DFT results

PET-OMAD-S (machine-learned potential) gives Cd$_2$CuScTe$_4$ [Aem2] a unit cell volume (32 atoms) of 1018 Å³ and a volume per atom of 31.82 Å³.
r2SCAN+U+rVV10 gives Na3Tl3CoBr8 [R-3m] a unit cell volume (hexagonal axes) of 1404 Å³ and a number of formula units Z of 3.
DFT-r2SCAN gives alpha-AsGaO$_4$ a unit cell volume (18 atoms) of 247.7 Å³.
r2SCAN+rVV10 gives Cl$_2$PtS$_6$ [P$\bar{1}$] a unit cell volume of 205.6 Å³ and a number of formula units Z of 1.